According to r2SCAN+SOC, C₁₀H₂₀MnO₁₂ in P1̄ has a spin magnetization μ₀M of 0.16 T.
According to r2SCAN+SOC, CoIr₂ in Cm has a spin magnetization μ₀M of 0.81 T.
According to r2SCAN+SOC, CdMnCr₄S₈ in F4̄3m has a spin magnetization μ₀M of 0.31 T.
At the r2SCAN+SOC level, CrFe2Ni2 in P-1 shows a spin magnetization μ₀M of 0.72 T.